At the r2SCAN level, tetragonal LaSnGe2 (space group P4/mmm, tetragonal) shows a field gradient Vzz (Ge) of 13.0 ×10²¹ V/m², a field gradient's asymmetry (Ge) of 0.12, a quadrupole coupling size (Ge) of 61.6 MHz and a highest NQR line (Ge) of 10.3 MHz.
At the r2SCAN level, hexagonal GaHf3N2 (space group P6_3/mmc, hexagonal) shows a field gradient Vzz (Ga) of -14.3 ×10²¹ V/m², a field gradient's asymmetry (Ga) of 0.00, a quadrupole coupling size (Ga) of 59.2 MHz, a highest NQR line (Ga) of 29.6 MHz, a field gradient Vzz (N) of -0.26 ×10²¹ V/m² and a field gradient's asymmetry (N) of 0.00.
At the r2SCAN level, orthorhombic BaSrCuGeSi2 (space group Fmmm, orthorhombic) shows a field gradient Vzz (Ge) of 5.67 ×10²¹ V/m², a field gradient's asymmetry (Ge) of 0.85, a quadrupole coupling size (Ge) of 26.9 MHz, a highest NQR line (Ge) of 4.20 MHz, a field gradient Vzz (Si) of 2.17 ×10²¹ V/m² and a field gradient's asymmetry (Si) of 0.90.
According to r2SCAN, La2Pd4AgAs3 (space group P-4m2) has a field gradient Vzz (La) of 1.56 ×10²¹ V/m², a field gradient's asymmetry (La) of 0.28, a quadrupole coupling size (La) of 7.77 MHz, a highest NQR line (La) of 1.65 MHz, a field gradient Vzz (Ag) of 6.43 ×10²¹ V/m² and a field gradient's asymmetry (Ag) of 0.00.
According to r2SCAN, monoclinic Sr3Mg2Zn4 (space group C2/m, monoclinic) has a field gradient Vzz (Mg) of -0.92 ×10²¹ V/m², a field gradient's asymmetry (Mg) of 0.34, a quadrupole coupling size (Mg) of 4.40 MHz and a highest NQR line (Mg) of 1.29 MHz.
At the r2SCAN level, tetragonal Zr2CoAu (space group P4/mmm, tetragonal) shows a field gradient Vzz (Zr) of 1.66 ×10²¹ V/m², a field gradient's asymmetry (Zr) of 0.00, a quadrupole coupling size (Zr) of 7.06 MHz, a highest NQR line (Zr) of 2.12 MHz, a field gradient Vzz (Co) of 1.94 ×10²¹ V/m² and a field gradient's asymmetry (Co) of 0.00.
At the r2SCAN+rVV10 level, orthorhombic Tl2PbSiO4 (space group Pmn2_1, orthorhombic) shows a field gradient Vzz (Tl) of -20.6 ×10²¹ V/m², a field gradient's asymmetry (Tl) of 0.36, a field gradient Vzz (Pb) of -23.8 ×10²¹ V/m², a field gradient's asymmetry (Pb) of 0.10, a field gradient Vzz (Si) of -1.97 ×10²¹ V/m² and a field gradient's asymmetry (Si) of 0.90.
According to r2SCAN, monoclinic Hf2ZrNiPd3As4 (space group Pm, monoclinic) has a field gradient Vzz (Zr) of -4.24 ×10²¹ V/m², a field gradient's asymmetry (Zr) of 0.37, a quadrupole coupling size (Zr) of 18.0 MHz, a highest NQR line (Zr) of 5.27 MHz, a field gradient Vzz (Ni) of -2.12 ×10²¹ V/m² and a field gradient's asymmetry (Ni) of 0.46.
At the r2SCAN level, monoclinic Ni2Ru4Pt3 (space group C2/m, monoclinic) shows a field gradient Vzz (Ni) of -1.92 ×10²¹ V/m², a field gradient's asymmetry (Ni) of 0.59, a quadrupole coupling size (Ni) of 7.50 MHz and a highest NQR line (Ni) of 3.96 MHz.
According to r2SCAN, rhombohedral BiRhO3 (space group R3c, rhombohedral) has a field gradient Vzz (O) of 7.80 ×10²¹ V/m², a field gradient's asymmetry (O) of 0.16, a quadrupole coupling size (O) of 4.83 MHz and a highest NQR line (O) of 1.44 MHz.
At the r2SCAN level, trigonal KAgHfF6 (space group P312, trigonal) shows a field gradient Vzz (K) of 0.49 ×10²¹ V/m², a field gradient's asymmetry (K) of 0.00, a quadrupole coupling size (K) of 0.707 MHz, a highest NQR line (K) of 0.354 MHz, a field gradient Vzz (Ag) of 3.81 ×10²¹ V/m² and a field gradient's asymmetry (Ag) of 0.00.
According to r2SCAN, orthorhombic ScB2C2 (space group Pbam, orthorhombic) has a field gradient Vzz (Sc) of 1.28 ×10²¹ V/m², a field gradient's asymmetry (Sc) of 0.88, a quadrupole coupling size (Sc) of 6.80 MHz and a highest NQR line (Sc) of 1.34 MHz.
According to r2SCAN, tetragonal Pd9AuSn2 (space group P4/mmm, tetragonal) has a field gradient Vzz (Sn) of -2.07 ×10²¹ V/m² and a field gradient's asymmetry (Sn) of 0.00.
At the r2SCAN+rVV10 level, triclinic C14H14CoN2O4 (space group P-1, triclinic) shows a field gradient Vzz (Co) of -17.1 ×10²¹ V/m², a field gradient's asymmetry (Co) of 0.12, a quadrupole coupling size (Co) of 173 MHz and a highest NQR line (Co) of 37.1 MHz.
According to r2SCAN+rVV10, tetragonal Rb2AgBrCl6 (space group I4/mmm, tetragonal) has a field gradient Vzz (Br) of -97.4 ×10²¹ V/m², a field gradient's asymmetry (Br) of 0.00, a quadrupole coupling size (Br) of 727 MHz and a highest NQR line (Br) of 364 MHz.
According to r2SCAN, monoclinic Ti3BiTe (space group P2_1/m, monoclinic) has a field gradient Vzz (Bi) of -7.30 ×10²¹ V/m², a field gradient's asymmetry (Bi) of 0.52, a quadrupole coupling size (Bi) of 74.5 MHz, a highest NQR line (Bi) of 12.1 MHz, a field gradient Vzz (Te) of 4.64 ×10²¹ V/m² and a field gradient's asymmetry (Te) of 0.28.
At the r2SCAN level, orthorhombic Na2LiAgSe2 (space group Ibam, orthorhombic) shows a field gradient Vzz (Na) of 0.126 ×10²¹ V/m², a field gradient's asymmetry (Na) of 0.07, a quadrupole coupling size (Na) of 0.317 MHz, a highest NQR line (Na) of 0.159 MHz, a field gradient Vzz (Li) of -0.045 ×10²¹ V/m² and a field gradient's asymmetry (Li) of 0.34.
According to r2SCAN, NdOCl (space group P4/nmm) has a field gradient Vzz (O) of 0.132 ×10²¹ V/m², a field gradient's asymmetry (O) of 0.00, a quadrupole coupling size (O) of 0.082 MHz, a highest NQR line (O) of 0.025 MHz, a field gradient Vzz (Cl) of -0.36 ×10²¹ V/m² and a field gradient's asymmetry (Cl) of 0.00.
According to r2SCAN, monoclinic Ag4MnGe2S7 (space group Cc, monoclinic) has a field gradient Vzz (Mn) of 2.30 ×10²¹ V/m², a field gradient's asymmetry (Mn) of 0.42, a quadrupole coupling size (Mn) of 18.3 MHz and a highest NQR line (Mn) of 5.33 MHz.
At the r2SCAN+U+rVV10 level, monoclinic Mn2ZrF8·6H2O (space group C2/c, monoclinic) shows a field gradient Vzz (Mn) of -4.16 ×10²¹ V/m², a field gradient's asymmetry (Mn) of 0.91, a quadrupole coupling size (Mn) of 33.2 MHz, a highest NQR line (Mn) of 8.91 MHz, a field gradient Vzz (Zr) of 5.63 ×10²¹ V/m² and a field gradient's asymmetry (Zr) of 0.29.
According to r2SCAN+rVV10, orthorhombic C2H5ClZn (space group Pbca, orthorhombic) has a field gradient Vzz (Zn) of -13.8 ×10²¹ V/m², a field gradient's asymmetry (Zn) of 0.20, a quadrupole coupling size (Zn) of 40.7 MHz, a highest NQR line (Zn) of 12.1 MHz, a field gradient Vzz (Cl) of -7.10 ×10²¹ V/m² and a field gradient's asymmetry (Cl) of 0.67.
At the r2SCAN+rVV10 level, monoclinic TlSb(CO3)2 (space group C2/c, monoclinic) shows a field gradient Vzz (C) of 2.61 ×10²¹ V/m² and a field gradient's asymmetry (C) of 0.71.
According to r2SCAN+U, monoclinic Li4NiMn3(PO4)4 (space group Pm, monoclinic) has a field gradient Vzz (Ni) of -1.63 ×10²¹ V/m², a field gradient's asymmetry (Ni) of 0.00, a quadrupole coupling size (Ni) of 6.37 MHz and a highest NQR line (Ni) of 3.19 MHz.
At the r2SCAN level, tetragonal Ti2Rh (space group I4/mmm, tetragonal) shows a field gradient Vzz (Ti) of 1.16 ×10²¹ V/m², a field gradient's asymmetry (Ti) of 0.00, a quadrupole coupling size (Ti) of 6.93 MHz, a highest NQR line (Ti) of 1.49 MHz, a field gradient Vzz (Rh) of -1.25 ×10²¹ V/m² and a field gradient's asymmetry (Rh) of 0.00.
According to r2SCAN+rVV10, orthorhombic La3YP4 (space group Cmmm, orthorhombic) has a field gradient Vzz (Y) of -0.37 ×10²¹ V/m² and a field gradient's asymmetry (Y) of 0.00.
According to r2SCAN, SrPdNpO6 (space group P-31c) has a field gradient Vzz (Sr) of -5.76 ×10²¹ V/m², a field gradient's asymmetry (Sr) of 0.00, a quadrupole coupling size (Sr) of 42.5 MHz, a highest NQR line (Sr) of 7.08 MHz, a field gradient Vzz (O) of 11.1 ×10²¹ V/m² and a field gradient's asymmetry (O) of 0.40.
At the r2SCAN level, tetragonal Cs2PtH4 (space group P4_2/mnm, tetragonal) shows a field gradient Vzz (Cs) of 3.56 ×10²¹ V/m², a field gradient's asymmetry (Cs) of 0.00, a quadrupole coupling size (Cs) of 0.296 MHz and a highest NQR line (Cs) of 0.063 MHz.
According to r2SCAN, cubic V6FePt (space group Pm-3, cubic) has a field gradient Vzz (V) of 2.12 ×10²¹ V/m², a field gradient's asymmetry (V) of 0.08, a quadrupole coupling size (V) of 2.67 MHz, a highest NQR line (V) of 0.572 MHz, a field gradient Vzz (Fe) of 0.00 ×10²¹ V/m² and a field gradient Vzz (Pt) of 0.00 ×10²¹ V/m².
At the r2SCAN level, tetragonal Sc5Mg4Ti (space group P4/mmm, tetragonal) shows a field gradient Vzz (Ti) of 2.35 ×10²¹ V/m², a field gradient's asymmetry (Ti) of 0.00, a quadrupole coupling size (Ti) of 14.0 MHz and a highest NQR line (Ti) of 3.01 MHz.
According to r2SCAN+U, tetragonal VO(H2PO4)2 (space group P4/ncc, tetragonal) has a field gradient Vzz (V) of 5.15 ×10²¹ V/m², a field gradient's asymmetry (V) of 0.00, a quadrupole coupling size (V) of 6.47 MHz, a highest NQR line (V) of 1.39 MHz, a field gradient Vzz (H) of 3.69 ×10²¹ V/m² and a field gradient's asymmetry (H) of 0.08.
At the r2SCAN+U level, rhombohedral Tl2MnSnF6 (space group R-3, rhombohedral) shows a field gradient Vzz (Sn) of 3.15 ×10²¹ V/m², a field gradient's asymmetry (Sn) of 0.02, a field gradient Vzz (F) of 4.65 ×10²¹ V/m² and a field gradient's asymmetry (F) of 0.07.
At the r2SCAN level, orthorhombic CuFeIrS4 (space group Imma, orthorhombic) shows a field gradient Vzz (Cu) of -1.05 ×10²¹ V/m², a field gradient's asymmetry (Cu) of 0.38, a quadrupole coupling size (Cu) of 5.60 MHz, a highest NQR line (Cu) of 2.87 MHz, a field gradient Vzz (Fe) of -10.5 ×10²¹ V/m² and a field gradient's asymmetry (Fe) of 0.82.